Compound  Space group  Theory  D_calc [g/cc]
NbTe3  No. 11  r2SCAN+rVV10  7.22